DFT results

Q: What does r2SCAN+U+rVV10 give for molybdenum(V) fluoride (MoF5) (#57)?
A: The vibrational entropy (50 K) is 24.6 J/(mol K), the vibrational entropy (100 K) is 60.6 J/(mol K), the vibrational entropy (200 K) is 120.0 J/(mol K), the vibrational entropy (298 K) is 164.4 J/(mol K), the vibrational entropy (600 K) is 256.2 J/(mol K) and the vibrational entropy (1000 K) is 329.4 J/(mol K).
Experiment gives MoF5 (monoclinic, C2/m) a standard entropy of 178.7 J/(mol K) (298 K).

Task: estimate the DFT-r2SCAN result for ZrNiAl-type LaPdSn.
Answer: vibrational entropy (50 K) 20.1 J/(mol K), vibrational entropy (100 K) 55.8 J/(mol K), vibrational entropy (200 K) 102.6 J/(mol K), vibrational entropy (298 K) 131.4 J/(mol K), vibrational entropy (600 K) 183.0 J/(mol K) and vibrational entropy (1000 K) 221.1 J/(mol K)